DFT results

NiMnFeO4 (Imma, No. 74); r2SCAN+U; magnetisation 0.16 T
Ag3Pb4F12 (Im-3, No. 204); r2SCAN meta-GGA; magnetisation 0.032 T; spin polarisation at Fermi level -100 %
Li4ReO5 (P-1, No. 2); r2SCAN meta-GGA; magnetisation 0.13 T
NH4Fe(HCO2)Cl2 (C2/c, No. 15); r2SCAN+U+rVV10; magnetisation 0.33 T
Rb4RhSbBr12 (P4/mmm, No. 123); r2SCAN+rVV10; magnetisation 0.002 T
Li4Cu3Mn(PO4)4 (Pm); r2SCAN+U; magnetisation 0.082 T
SrV4O8 (C2/m); r2SCAN meta-GGA; magnetisation 0.40 T; spin polarisation at Fermi level 100 %